First-principles data

[PBE] BaSr₂P₂O₈ (R3̄m, #166): unit cell volume (hexagonal axes, 39 atoms) = 541.0 Å³
[r²SCAN+SOC] Re₃N (P6̄m2, #187): volume of the unit cell = 48.87 Å³, number of atoms in the cell = 4